Simulation summary

Calculations on rhombohedral PtLiF₆ [R-3, #148] with HSE06 yield a largest magnitude of the magnetisation integrated over one Pt-centred atomic sphere of 0.44 μ_B.
Calculations on triclinic CaBr₂·4H₂O [P-1, #2] with r2SCAN+rVV10 yield a calculated bandgap energy of 5.04 eV.